Computed values

compound	space group	case	theory	remark	result	measured
RbK3Zn2As2H2	Pm	-3.6% uniaxial strain along [001], other dimensions held	mBJ	-	calculated direct band gap 2.988 eV	-
Lu$_{2}$ScZrP$_{4}$	P2/m	-	PBEsol	-	formation energy per atom -1.58 eV atom⁻¹	-
Nb$_{5}$Hf	C2/m	-	HSE06	-	lowest zone-center optical phonon frequency (negative if imaginary) 83.42 1/cm	-
K4MnMo3O12	P-1	-	HSE06	-	maximum absolute site-projected moment within Mn spheres 4.12 μB	-
Ag3AuZn	C2/m	-	r2SCAN	-	Ag-4d N(E$_{F}$) per eV per Ag atom 0.039; Au-5d N(E$_{F}$) per eV per Au atom 0.063; Zn-3d N(E$_{F}$) per eV per Zn atom 0.005	-
Cs$_{2}$CuI$_{2}$Br$_{4}$	I4/mmm	-	HSE06	-	calculated band gap 1.33 eV	-
film of lithium orthoniobate (100) on monoclinic gallium oxide (100)	-	-	r2SCAN+rVV10 with HSE06 band edges	-	valence band offset E$_{v}$(film) − E$_{v}$(substrate) -0.19 eV; conduction band offset E$_{c}$(film) − E$_{c}$(substrate) 1.13 eV	-
Cr3B4	Immm	at 8 GPa	r2SCAN-L	-	density of states within about 0.2 eV of the Fermi energy 0.630 states/eV per atom	-
CoRh$_{3}$Sb$_{4}$	Pm	-	r2SCAN	-	formation energy per atom -0.38 eV atom⁻¹	-
Pt5Ag4	I4/mmm	-	r2SCAN	-	real dielectric function ε$_{1}$(633 nm) -13; ε$_{2}$ at 633 nm 17	-
Cs$_{2}$AgPdF$_{6}$	Fm$\bar{3}$m	-	r2SCAN	-	shortest Pd–F bond length 2.08 angstrom; shortest Ag–F bond length 2.34 angstrom; shortest Cs–F bond length 3.12 angstrom	-
cubic Y$_{2}$O$_{3}$	Ia$\bar{3}$	Si-Si pair (Si$_{\mathrm{Y}}$–Si$_{\mathrm{Y}}$)	r2SCAN	the host may rearrange around Si_Y–Si_Y(0)	metastable (+1/0) CTL above the VBM 3.61 eV; metastable (0/-1) CTL above the VBM 4.31 eV	-
Na$_{3}$BP$_{2}$	P2$_{1}$/c	Si on the P site, lattice site 4e (0.0, 0.72, 0.36), growth environment where the defect forms most readily	r2SCAN with HSE06 band edges	-	formation energy at the VBM for charge state +1 2.46 eV; formation energy at the VBM for charge state 0 2.53 eV; formation energy at the VBM for charge state -1 3.81 eV	-
HfFeRuAl	F$\bar{4}$3m	-	r2SCAN	-	5d-projected electron count per Hf site in the occupied bands 3.1; band center ε_5d − E$_{F}$ of occupied Hf states -2.74 eV; 3d-projected electron count per Fe site in the occupied bands 6.8; band center ε_3d − E$_{F}$ of occupied Fe states -2.06 eV; 4d-projected electron count per Ru site in the occupied bands 7.5; band center ε_4d − E$_{F}$ of occupied Ru states -2.55 eV	-
Pt2CuAl3	P-3m1	-	HSE06	-	formation energy per atom -0.90 eV atom⁻¹	-
Rb$_{4}$CaBr$_{6}$	R$\bar{3}$c	temperature: 300 K	r2SCAN+rVV10	-	heat-carrier mean free path (median) 6.6 nm; median group velocity v$_{g}$ of the heat carriers 1.4 km s⁻¹; κ-weighted median phonon relaxation time 3.9 ps	-
KBaFeO$_{3}$	Cmce	temperature: 300 K	r2SCAN+U	-	frequency below which phonons contribute 50% of κ$_{L}$ 55 1/cm; frequency below which phonons contribute 90% of κ$_{L}$ 366 1/cm	-
AgRh5S8	F-43m	-	r2SCAN	-	imaginary part of the interband dielectric function at 0.5 eV 20; imaginary part of the interband dielectric function at 0.75 eV 34; imaginary part of the interband dielectric function at 1 eV 17; imaginary part of the interband dielectric function at 1.25 eV 9.4; imaginary part of the interband dielectric function at 1.5 eV 9.0; imaginary part of the interband dielectric function at 2 eV 14	-
MgNi2IrO6	R3	-	r2SCAN+U	-	root-mean-square displacement of magnesium along the c axis at 298 K 0.074 angstrom; rms vibrational amplitude of magnesium in a direction perpendicular to c at 298 K 0.070 angstrom; root-mean-square displacement of nickel along the c axis at 298 K 0.066 angstrom; rms vibrational amplitude of nickel in a direction perpendicular to c at 298 K 0.062 angstrom; root-mean-square displacement of iridium along the c axis at 298 K 0.052 angstrom; rms vibrational amplitude of iridium in a direction perpendicular to c at 298 K 0.050 angstrom	-
MgCdPdF6	P-31c	-	r2SCAN	-	V$_{zz}$ at the F nucleus -7.77 ×10²¹ V/m²; fluorine electric field gradient (EFG) asymmetry parameter 0.79	-
La$_{3}$Se$_{2}$S	I4/mmm	-	r2SCAN+rVV10	-	La-5d N(E$_{F}$) per eV per La atom 0.86; La-4f N(E$_{F}$) per eV per La atom 0.22; Se-4p N(E$_{F}$) per eV per Se atom 0.066; S-3p N(E$_{F}$) per eV per S atom 0.065	-
LaRuZn(10$\bar{1}$0)	P$\bar{6}$2m	slab thickness = 18.0 Å	PBEsol	-	γ$_{surf}$ 1.22 J/m^2	-
Hf$_{2}$MnFe	Fm$\bar{3}$m	-	r2SCAN	-	shear modulus G 39.1 GPa; Young's modulus of elasticity 103 GPa; Poisson ratio 0.32; volumetric mass density 11.3 g/cm^3; B 92.9 GPa; A$_{U}$ 0.26	-
zinc-blende CdSe	F$\bar{4}$3m	under uniaxial strain of +1% in the [110] direction	M08-HX	-	calculated direct band gap 3.721 eV	unstrained CdSe (sphalerite, F-43m): band gap = 1.7 eV (300 K, direct)